First-principles data

Q: What does LDA give for SrTl2AsP (space group P1) (remark: doubtful: it includes the strain energy of another functional's geometry)?
A: The formation energy is -0.43 eV per atom.

Q: What does r²SCAN give for Sc6MgZr3 (space group P21/m)?
A: The plasma frequency is 1.76 eV, the square root of the mean-square Fermi velocity is 1.69 ×10⁵ m/s, the electrical resistivity times electron MFP is 29.2 ×10⁻¹⁶ Ω m², the minimum plasma energy ħω_p is 1.06 eV, the maximum plasma energy ħω_p is 2.52 eV and the ρ × λ (best axis) is 15.2 ×10⁻¹⁶ Ω m².